## tetragonal sodium osmium chloride NaOsCl6 [#84]
r²SCAN+rVV10 results
Os–Cl nearest-neighbor distance: 2.31 Å
Na–Cl nearest-neighbor distance: 2.75 Å

## orthorhombic C2H4N6O [#34]
r²SCAN+rVV10 results
H–N nearest-neighbor distance: 1.01 Å
C–H nearest-neighbor distance: 1.10 Å
C–O nearest-neighbor distance: 1.22 Å
closest N–N contact distance: 1.28 Å
C–N nearest-neighbor distance: 1.32 Å

## YThPd6 [P4/mmm]
DFT (r2SCAN) results
closest Pd–Pd contact distance: 2.92 Å
Y–Pd nearest-neighbor distance: 2.92 Å
Th–Pd nearest-neighbor distance: 2.93 Å

## rhombohedral PbCo3C4O12 [#155]
r²SCAN+U results
C–O nearest-neighbor distance: 1.28 Å
Co–O nearest-neighbor distance: 2.04 Å
Pb–O nearest-neighbor distance: 2.51 Å

## orthorhombic intermetallic CaAu10Sn [#47]
DFT (r2SCAN) results
closest Au–Au contact distance: 2.73 Å
Au–Sn nearest-neighbor distance: 3.11 Å
Ca–Au nearest-neighbor distance: 3.20 Å

## domeykite (Cu3As)
DFT (r2SCAN) results
Cu–As nearest-neighbor distance: 2.40 Å

## orthorhombic intermetallic In5Ga2Bi2 [#64]
r²SCAN+rVV10 results
closest Ga–Ga contact distance: 2.62 Å
In–Ga nearest-neighbor distance: 2.95 Å
In–Bi nearest-neighbor distance: 3.16 Å

## tetragonal intermetallic CaY [#129]
DFT (r2SCAN) results
closest Y–Y contact distance: 3.48 Å
Ca–Y nearest-neighbor distance: 3.79 Å